Task: estimate the strained cells' levels (r²SCAN, without spin-orbit coupling) result for pyrite-type ZnSe$_{2}$ (temperature: 900, bands: hse06, carriers: electrons, doping: 19).
Answer: electrons' deformation potential 2.5 eV

Q: What does strained cells' levels (r²SCAN, without spin-orbit coupling) give for BaGe$_{2}$As$_{2}$ [P4$_{2}$mc] (temperature: 300, bands: hse06, carriers: electrons, doping: 19)?
A: The electrons' deformation potential is 0.8 eV.